First-principles data

SrHfN2 (P63/mmc)
functional: r2SCAN+rVV10
remark: without LO-TO splitting
ω_max(Γ): 627 cm-1